Simulation summary

Nb3Ni (Cmmm)
functional: r2SCAN meta-GGA
bulk modulus K: 186 GPa

Y3ScSe4 (Cmmm)
functional: r2SCAN meta-GGA
bulk modulus K: 85 GPa

Fe5S4 (I4/m)
functional: GGA-PBEsol
bulk modulus K: 158 GPa

C13H11N3O (P-1)
functional: r2SCAN+rVV10
bulk modulus K: 14 GPa

Sn4SbPTe4 (C2/m)
functional: r2SCAN meta-GGA
bulk modulus K: 45 GPa

Mn2Ni3Cu (P4/mmm)
functional: GGA-PBEsol
bulk modulus K: 187 GPa

Zr4NbGe2Si (I4/mcm)
functional: GGA-PBEsol
bulk modulus K: 143 GPa

C10H5BrO3 (P-1)
functional: r2SCAN+rVV10
bulk modulus K: 15 GPa

Sr2Bi2O7 (Imma)
functional: r2SCAN meta-GGA
bulk modulus K: 117 GPa

SrAuZn (Pnma)
functional: r2SCAN meta-GGA
bulk modulus K: 45 GPa

Y3ZnGa3Ge2 (P-62m)
functional: r2SCAN meta-GGA
bulk modulus K: 82 GPa

Ca6Ag5Sb (Immm)
functional: r2SCAN meta-GGA
bulk modulus K: 42 GPa